Boltzmann equation in PET-MAD, on a structure that the potential relaxed and DFT didn't run on ordered Ge0.75Si0.25O2 (Cmmm, No. 65), temperature: 300 finished: mean lattice thermal conductivity κL at 300 K (BTE, machine learning potential) = 39.02 W/(m·K), largest principal value of the lattice thermal conductivity tensor at 300 K (machine learning interatomic potential, phonon BTE) = 48.80 W/(m·K), lattice thermal conductivity along the least conductive direction at 300 K (BTE, machine-learned potential) = 33.04 W/(m·K), κph anisotropy ratio (max/min, 300 K, MLFF + BTE) = 1.48, average isotopically pure lattice thermal conductivity at 300 K (BTE, machine-learning potential) = 40.97 W/(m·K), average fractional linewidth Γ/ω at T = 300 K from the phonon BTE with an ML potential = 0.78 %
Boltzmann equation in PET-MAD, on a structure that the potential relaxed and DFT didn't run on Ca3Ge3O12Sc2 (Ia-3d, No. 230), temperature: 300 finished: mean lattice thermal conductivity κL at 300 K (BTE, machine learning potential) = 5.45 W/(m·K), largest principal value of the lattice thermal conductivity tensor at 300 K (machine learning interatomic potential, phonon BTE) = 5.45 W/(m·K), lattice thermal conductivity along the least conductive direction at 300 K (BTE, machine-learned potential) = 5.45 W/(m·K), κph anisotropy ratio (max/min, 300 K, MLFF + BTE) = 1.00, average isotopically pure lattice thermal conductivity at 300 K (BTE, machine-learning potential) = 5.49 W/(m·K), average fractional linewidth Γ/ω at T = 300 K from the phonon BTE with an ML potential = 1.44 %
Boltzmann equation in PET-MAD, on a structure that the potential relaxed and DFT didn't run on As2GaGe3K (R3m, No. 160), temperature: 300 finished: mean lattice thermal conductivity κL at 300 K (BTE, machine learning potential) = 5.15 W/(m·K), largest principal value of the lattice thermal conductivity tensor at 300 K (machine learning interatomic potential, phonon BTE) = 6.71 W/(m·K), lattice thermal conductivity along the least conductive direction at 300 K (BTE, machine-learned potential) = 2.04 W/(m·K), κph anisotropy ratio (max/min, 300 K, MLFF + BTE) = 3.30, average isotopically pure lattice thermal conductivity at 300 K (BTE, machine-learning potential) = 5.29 W/(m·K), average fractional linewidth Γ/ω at T = 300 K from the phonon BTE with an ML potential = 1.05 %
Boltzmann equation in PET-MAD, on a structure that the potential relaxed and DFT didn't run on MgO6W2 (P42/mnm, No. 136), temperature: 300 finished: mean lattice thermal conductivity κL at 300 K (BTE, machine learning potential) = 9.96 W/(m·K), largest principal value of the lattice thermal conductivity tensor at 300 K (machine learning interatomic potential, phonon BTE) = 10.51 W/(m·K), lattice thermal conductivity along the least conductive direction at 300 K (BTE, machine-learned potential) = 8.85 W/(m·K), κph anisotropy ratio (max/min, 300 K, MLFF + BTE) = 1.19, average isotopically pure lattice thermal conductivity at 300 K (BTE, machine-learning potential) = 10.01 W/(m·K), average fractional linewidth Γ/ω at T = 300 K from the phonon BTE with an ML potential = 2.20 %